First-principles data

DFT (r2SCAN) run on Sr4O2IBr3 in Cm finished: cell volume = 573.7 Å³, number of formula units Z = 2